{"compound": "Hg6S5Te", "space_group": "R3", "method": "HSE", "calculated band gap [eV]": 0.3}
{"compound": "Pu2Cs2Cl7", "space_group": "Cmmm", "method": "r2SCAN+U", "calculated band gap [eV]": 0.0}
{"compound": "Bi2Fr2O5", "space_group": "P1", "method": "HSE", "calculated band gap [eV]": 3.1}
{"compound": "SrSiAs2O8", "system": "slab model of the (100) surface, about 12 Å thick (on the ordered crystal's own axes), with Se for the outermost O", "method": "GAM", "calculated band gap [eV]": 0.0}
{"compound": "CuNd2O4", "space_group": "Cmce", "method": "HSE", "remark": "4f levels left out", "calculated band gap [eV]": 3.3}
{"compound": "W2Sr3N6", "space_group": "I4/mmm", "method": "HSE", "calculated band gap [eV]": 0.0}
{"compound": "ZrTi2Sb3", "space_group": "Pmc21", "method": "r²SCAN", "calculated band gap [eV]": 0.0}
{"compound": "Ag2CaS2", "space_group": "I4/mmm", "method": "MS1", "calculated band gap [eV]": 0.9}
{"compound": "CaO2", "space_group": "Immm", "system": "at 2.5 GPa", "method": "HSE", "calculated band gap [eV]": 4.1}
{"compound": "Cr2Sc2CSi2", "space_group": "C2/m", "system": "at 8 GPa", "method": "r²SCAN", "calculated band gap [eV]": 0.0}
{"compound": "YbSeO4", "space_group": "Cmcm", "method": "HSE", "calculated band gap [eV]": 0.8}
{"compound": "Au5Ta", "space_group": "Cmmm", "method": "SG4", "calculated band gap [eV]": 0.0}
{"compound": "Ga3YSrO7", "space_group": "Cmm2", "method": "HSE", "calculated band gap [eV]": 5.0}
{"compound": "Ti3SbGa2N2", "space_group": "P3m1", "method": "HSE", "calculated band gap [eV]": 0.0}
{"compound": "Bi2Mg7", "space_group": "P-31m", "method": "DFT-LDA", "calculated band gap [eV]": 0.0}
{"compound": "BeP2O6", "space_group": "C2221", "method": "HSE", "calculated band gap [eV]": 7.9}
{"compound": "CaAg2CoF6", "space_group": "P21/c", "method": "HSE", "calculated band gap [eV]": 3.2}
{"compound": "V4Co3CaO12", "space_group": "P1", "method": "r2SCAN+U", "calculated band gap [eV]": 0.8}
{"compound": "RbKPu2Cl8", "space_group": "P2/m", "method": "HSE", "calculated band gap [eV]": 3.7}
{"compound": "GaScF6", "space_group": "Fm-3m", "method": "HSE", "calculated band gap [eV]": 9.3}
{"compound": "Mo2V3NbSi2", "space_group": "Pmm2", "system": "+1.5% uniaxial strain along [010]", "method": "rev-vdW-DF2", "calculated band gap [eV]": 0.0}
{"compound": "IrRuO4", "space_group": "I41md", "system": "(110) surface, 8.9 Å film", "method": "r2SCAN+rVV10", "calculated band gap [eV]": 0.0}
{"compound": "ZnCu2GeS2Te2", "space_group": "Fmm2", "method": "TPSS", "calculated band gap [eV]": 0.0}
{"compound": "CuBaSbSe3", "space_group": "Pbam", "method": "HSE", "calculated band gap [eV]": 1.6}